formula & space group & system & lab value & method & remark & result \\
\hline
SnSe(100) (Pnma) covered by cubic SrZrO$_3$(110) & - & - & - & r²SCAN+rVV10 & - & work of separation (WoS) 0.62 J m⁻²; shortest nearest-neighbour distance across the interface 2.14 angstrom; interface dipole potential step ΔV -0.58 eV \\
In$_2$Ti$_2$O$_7$ & C2/m & free carriers (electrons) & - & r²SCAN + SOC & - & maximum PF/τ at 300 K 24 ×10¹⁰ W/(m K² s); maximum PF/τ at 600 K 40 ×10¹⁰ W/(m K² s); maximum PF/τ at 900 K 46 ×10¹⁰ W/(m K² s) \\
Ag2MgGeSe2Te2 & C2 & - & - & HSE06 & - & mean atomic volume 29.0 Å3/atom \\
YPd$_2$(100) surface & Fd-3m & - & - & r2SCAN & - & E$_{surf}$ 1.32 J m⁻² \\
Hf$_7$Co$_2$Bi$_2$ & Imm2 & - & - & r2SCAN & - & ρ × λ (worst axis) 76.2 ×10⁻¹⁶ Ω m² \\
CaWO4 & I41/amd & - & CaWO4 (tetragonal, I41/a): longitudinal speed of sound 4.697 km/s (293 K, Hill average of single-crystal elastic constants), transverse speed of sound 2.472 km/s (293 K, Hill average of measured adiabatic single-crystal elastic constants), Debye temperature 348.1 K (295 K, from elastic constants, Hill average of measured adiabatic single-crystal elastic constants) & r2SCAN & - & K/μ 2.76; longitudinal sound velocity v$_L$ 4.75 km s⁻¹; shear-wave speed c$_s$ 2.35 km s⁻¹; average acoustic velocity 2.64 km s⁻¹; Debye temperature (Θ$_D$) 318 K; minimum lattice thermal conductivity 0.86 W/m-K \\
Ti$_3$Mo$_2$Pt & Cmmm & - & - & r2SCAN & - & bandwidth of hyperbolic dispersion 0.00 eV; average interband dielectric loss factor ε″ over the 800–2500 nm band 56 \\
YSc$_3$Al$_8$ & P3m1 & - & - & r2SCAN & - & 4d orbital population per Y atom (occupied states) 2.3; DOS-weighted average of E − E$_F$ over occupied Y 4d states -1.95 eV; 3d orbital population per Sc atom (occupied states) 1.9; DOS-weighted average of E − E$_F$ over occupied Sc 3d states -1.39 eV; 3p orbital population per Al atom (occupied states) 2.3; DOS-weighted average of E − E$_F$ over occupied Al 3p states -3.32 eV \\
La$_2$Ag$_3$InAl$_4$ & P-4m2 & - & - & r2SCAN & metallic, and in good metals electrons carry most of the heat & K/μ 1.89; longitudinal sound velocity v$_L$ 4.65 km s⁻¹; shear-wave speed c$_s$ 2.59 km s⁻¹; average acoustic velocity 2.88 km s⁻¹; Debye temperature (Θ$_D$) 307 K; minimum lattice thermal conductivity 0.70 W/m-K \\
Zr$_5$CuAl$_2$ & Pbam & - & - & r2SCAN & - & 4d orbital population per Zr atom (occupied states) 3.1; DOS-weighted average of E − E$_F$ over occupied Zr 4d states -1.54 eV; 3d orbital population per Cu atom (occupied states) 9.7; DOS-weighted average of E − E$_F$ over occupied Cu 3d states -3.11 eV; 3p orbital population per Al atom (occupied states) 2.4; DOS-weighted average of E − E$_F$ over occupied Al 3p states -2.16 eV \\
Sc$_6$CO$_5$ & C2/m & - & - & r2SCAN & - & calculated electronic band gap 0.00 eV \\
RuZnSn4 & I4/mcm & neutral Sn-on-Zn antisite, 24-atom cell & - & PBEsol & - & electronic DOS in a window of about ±0.4 eV centered on the Fermi energy 0.393 states/eV per atom \\
LiSrRu$_2$O$_8$ & C2/m & - & - & r2SCAN & - & local magnetic moment on Ru 0.58 Bohr magnetons \\
NbCoNiAl & F-43m & - & - & PBEsol & - & electronic DOS in a window of about ±0.2 eV centered on the Fermi energy 0.995 states/eV per atom; ⟨v$_F$⟩ 2.135 10⁵ m/s; spin polarization near the Fermi level -22.90 %; largest on-site spin moment 0.510 Bohr magnetons \\
Sm2O3 & Ia-3 & - & band gap 5.0 eV (cubic) & HSE06 & 4f levels left out & calculated electronic band gap 5.26 eV \\
Mn$_2$Pd$_9$Sb & P4/mmm & - & - & r2SCAN & - & 3d-projected local density of states at the Fermi level per eV per manganese atom 0.19; 4d-projected local density of states at the Fermi level per eV per palladium atom 0.64; 5s-projected local density of states at the Fermi level per eV per antimony atom 0.051; 5p-projected local density of states at the Fermi level per eV per antimony atom 0.33 \\
Cu$_3$CoF$_8$ & P1 & - & - & r²SCAN+U and HSE06 & signs depend on the cell's orientation & piezo constant e21 -0.40 C/m²; piezo constant e22 -0.13 C/m²; piezo constant e23 -0.07 C/m²; piezo constant e24 0.05 C/m²; piezo constant e25 0.01 C/m²; piezo constant e26 0.02 C/m² \\
Na$_3$Rh$_2$PuS$_6$ & C2/m & - & - & HSE06 & - & calculated electronic band gap 1.65 eV \\
Tl3Cr2O8 & R-3m & - & - & r²SCAN+rVV10 & - & effective mass of conduction electrons within the a–b plane 5.7 mₑ; m$_e$* along c 18 mₑ \\
Cr(110) on HfO2(101) (tetragonal zirconia structure) & - & - & - & r²SCAN+rVV10 with HSE06 band edges & - & n-SBH 2.00 eV \\
P-3m1 MgAl2C2(10-11) on F-43m AlP(110) & - & - & - & r²SCAN+rVV10 & - & work of separation (WoS) 0.87 J m⁻²; shortest nearest-neighbour distance across the interface 2.07 angstrom; interface dipole potential step ΔV -1.48 eV \\
RhGa$_3$ & Cmcm & - & - & r2SCAN & - & imaginary part of the dielectric constant due to interband transitions at 3 eV 22; imaginary part of the dielectric constant due to interband transitions at 5 eV 13 \\
Ti$_6$FeIr & I4/mmm & - & - & r2SCAN & - & mean net atomic charge of Ti from Bader analysis 0.57 e; mean net atomic charge of Fe from Bader analysis -1.01 e; mean net atomic charge of Ir from Bader analysis -2.42 e \\
Co$_2$IO$_6$ & P2/m & - & - & r²SCAN+U shifted to the HSE06 gap & - & n(0) 2.31; ε$_{inf}$ 5.35; index of refraction at 589 nm 2.50; zero-frequency electronic birefringence Δn(0) 0.240; birefringence (λ = 589 nm) 0.919; direct absorption onset at α = 1 μm⁻¹ 1.81 eV \\